Computed values

BaLaCuMnO6 in F-43m | r2SCAN | largest atom-resolved magnetic moment: 2.49 Bohr magnetons | magnetic polarization J: 0.00 T | ferromagnetic stabilization energy relative to the lowest competing magnetic order: -25.8 meV per magnetic atom
UVO5 in Pbcm | r2SCAN+rVV10 (remark: the magnetic order is undecided) | largest atom-resolved magnetic moment: 0.78 Bohr magnetons | magnetic polarization J: 0.00 T | Fermi-level spin polarization magnitude: 0.0 % | ferromagnetic stabilization energy relative to the lowest competing magnetic order: -1 meV per magnetic atom
tetragonal SrSmFeO4 in I4mm | r2SCAN+U (remark: 4f moments left out) | largest atom-resolved magnetic moment: 3.85 Bohr magnetons | magnetic polarization J: 0.00 T | ferromagnetic stabilization energy relative to the lowest competing magnetic order: -242 meV per magnetic atom
Ac2Cu2O5 in P42/mmc | r2SCAN | largest atom-resolved magnetic moment: 0.50 Bohr magnetons | magnetic polarization J: 0.00 T | ferromagnetic stabilization energy relative to the lowest competing magnetic order: -53 meV per magnetic atom
monoclinic Li3Ti4O9 in C2/m | r2SCAN | largest atom-resolved magnetic moment: 0.13 Bohr magnetons | Fermi-level spin polarization magnitude: 38 %
orthorhombic U2Re2Os in Cmcm | r2SCAN | largest atom-resolved magnetic moment: 0.57 Bohr magnetons | magnetic polarization J: 0.01 T | Fermi-level spin polarization magnitude: 17 %
Li2TiF4 in Fd-3m | r2SCAN+U (remark: the magnetic order is undecided) | largest atom-resolved magnetic moment: 1.36 Bohr magnetons | magnetic polarization J: 0.30 T | ferromagnetic stabilization energy relative to the lowest competing magnetic order: 0.0 meV per magnetic atom
tetragonal cesium hexabromotungstate(IV) in I4/mmm | r2SCAN+rVV10 | largest atom-resolved magnetic moment: 1.29 Bohr magnetons | magnetic polarization J: 0.00 T | ferromagnetic stabilization energy relative to the lowest competing magnetic order: -10 meV per magnetic atom
triclinic NiHPO4·4H2O in P1 | r2SCAN+U+rVV10 | largest atom-resolved magnetic moment: 1.74 Bohr magnetons | magnetic polarization J: 0.00 T | ferromagnetic stabilization energy relative to the lowest competing magnetic order: -2 meV per magnetic atom
U5C2PS2 in R3m | r2SCAN (remark: the magnetic order is undecided) | largest atom-resolved magnetic moment: 2.13 Bohr magnetons | magnetic polarization J: 0.15 T | Fermi-level spin polarization magnitude: 22 % | ferromagnetic stabilization energy relative to the lowest competing magnetic order: -11 meV per magnetic atom
tetragonal Cr2ThSi2O8 in P422 | r2SCAN+U | largest atom-resolved magnetic moment: 2.79 Bohr magnetons | magnetic polarization J: 0.00 T | ferromagnetic stabilization energy relative to the lowest competing magnetic order: -414 meV per magnetic atom
orthorhombic Eu2Ir2Sn in Cmmm | r2SCAN | largest atom-resolved magnetic moment: 6.71 Bohr magnetons | magnetic polarization J: 0.00 T | Fermi-level spin polarization magnitude: 0.0 % | ferromagnetic stabilization energy relative to the lowest competing magnetic order: -1 meV per magnetic atom
Tl7Mn2F11 in Amm2 | r2SCAN+U | largest atom-resolved magnetic moment: 4.22 Bohr magnetons | ferromagnetic stabilization energy relative to the lowest competing magnetic order: -13 meV per magnetic atom
monoclinic Li5Fe2O8 in P2 | r2SCAN+U | largest atom-resolved magnetic moment: 2.51 Bohr magnetons | magnetic polarization J: 0.00 T | ferromagnetic stabilization energy relative to the lowest competing magnetic order: -18.8 meV per magnetic atom
cubic V3AlC in Pm-3m | r2SCAN | largest atom-resolved magnetic moment: 1.00 Bohr magnetons | magnetic polarization J: 0.38 T | Fermi-level spin polarization magnitude: 57 % | ferromagnetic stabilization energy relative to the lowest competing magnetic order: -22 meV per magnetic atom
CsCu2F6 in I41/amd | r2SCAN | largest atom-resolved magnetic moment: 0.98 Bohr magnetons | magnetic polarization J: 0.00 T | Fermi-level spin polarization magnitude: 0.0 % | ferromagnetic stabilization energy relative to the lowest competing magnetic order: -41.6 meV per magnetic atom
Re2CoN in P-6m2 | r2SCAN | largest atom-resolved magnetic moment: 1.56 Bohr magnetons | magnetic polarization J: 0.00 T | Fermi-level spin polarization magnitude: 0.0 % | ferromagnetic stabilization energy relative to the lowest competing magnetic order: -14 meV per magnetic atom
rhombohedral Co3FeSe8 in R-3 | r2SCAN | largest atom-resolved magnetic moment: 1.14 Bohr magnetons | magnetic polarization J: 0.17 T | Fermi-level spin polarization magnitude: 99 % | ferromagnetic stabilization energy relative to the lowest competing magnetic order: 78 meV per magnetic atom
monoclinic RuReO4 in P2/c | r2SCAN | largest atom-resolved magnetic moment: 0.67 Bohr magnetons | magnetic polarization J: 0.19 T | Fermi-level spin polarization magnitude: 63 % | ferromagnetic stabilization energy relative to the lowest competing magnetic order: 13 meV per magnetic atom
tetragonal GdPt2Si2 in P4/nmm | r2SCAN+rVV10 (remark: the magnetic order is undecided) | largest atom-resolved magnetic moment: 7.09 Bohr magnetons | magnetic polarization J: 0.00 T | Fermi-level spin polarization magnitude: 0.0 % | ferromagnetic stabilization energy relative to the lowest competing magnetic order: -2 meV per magnetic atom
K2NiF5 in P4/mmm | r2SCAN (remark: the magnetic order is undecided) | largest atom-resolved magnetic moment: 0.80 Bohr magnetons | magnetic polarization J: 0.00 T
monoclinic MgMnO2 in C2/c | PBE+U | largest atom-resolved magnetic moment: 4.21 Bohr magnetons | magnetic polarization J: 0.00 T | ferromagnetic stabilization energy relative to the lowest competing magnetic order: -54 meV per magnetic atom
EuScNbB6 in P6mm | r2SCAN | largest atom-resolved magnetic moment: 6.67 Bohr magnetons | magnetic polarization J: 0.00 T | Fermi-level spin polarization magnitude: 0.0 % | ferromagnetic stabilization energy relative to the lowest competing magnetic order: -2 meV per magnetic atom
trigonal Nb2PI2 in P-3m1 | r2SCAN+rVV10 | largest atom-resolved magnetic moment: 0.55 Bohr magnetons | magnetic polarization J: 0.00 T | Fermi-level spin polarization magnitude: 0.0 % | ferromagnetic stabilization energy relative to the lowest competing magnetic order: -25 meV per magnetic atom